DFT results

According to DFT (PBEsol), triclinic ZnCdBi$_{8}$ (space group #2) has a cell volume of 322.5 Å³ and a number of formula units Z of 1.